Computed values

tetragonal Sr2GeO4 (I4/mmm), +2% isotropic strain within the (001) plane by HSE06+BSE → refractive index at 589 nm with excitons 2.052
orthorhombic Ga2BN3 (Imm2), at a pressure of 7.5 GPa by G0W0+BSE → refractive index at 589 nm with excitons 2.389
cubic LiCaCoH6 (F-43m) by HSE06+BSE → refractive index at 589 nm with excitons 2.048
Li2PdH6 (Fm-3m) by HSE06+BSE → refractive index at 589 nm with excitons 2.422
orthorhombic ScSbO4 (Cmmm), +1.6% uniaxial deformation along [010], cell otherwise fixed by HSE06+BSE → refractive index at 589 nm with excitons 2.060
tetragonal CaO (P42/mnm) by G0W0+BSE → refractive index at 589 nm with excitons 1.815; vs expt.: CaO (lime, cubic, Fm-3m): refractive index 1.837 (at 589 nm)
tetragonal ZnGa2SiN4 (I-42m), same cell size and shape as ZnGa2GeN4 by G0W0+BSE → refractive index at 589 nm with excitons 2.285